First-principles data

Q: What does DFT-r2SCAN give for RbNaIn4 (space group #191)?
A: The electrons per atom (filled shells, Rb 4p) is 6.0, the band centre from the Fermi level (filled shells, Rb 4p) is -12.55 eV, the electrons per atom (filled shells, In 5s) is 1.2, the band centre from the Fermi level (filled shells, In 5s) is -5.65 eV, the electrons per atom (filled shells, In 5p) is 2.2 and the band centre from the Fermi level (filled shells, In 5p) is -2.44 eV.

Q: What does r²SCAN with HSE06 band edges give for N on O's site in MgPd2PtO6 (space group Cmmm) (site 8p at 0.21 0.37 0)?
A: The transition level above valence band (0/-1) is 0.23 eV and the transition level below conduction band (0/-1) is 0.26 eV.